DFT results

## orthorhombic Sr4PSe2 [Cmcm, No. 63]
r2SCAN+rVV10 results
number of electrons outside the atoms per formula unit: 0.29